crystal  space group  theory  result
SnCdLu6O12  C2/c, No. 15  HSE06 hybrid DFT  unit-cell volume (80 atoms) 1106 Å³; volume per atom 13.83 Å³
AlGe2Sb  I-42d, No. 122  DFT-LDA  unit cell volume 407.3 Å³; number of atoms in the cell 16; volume per atom 25.46 Å³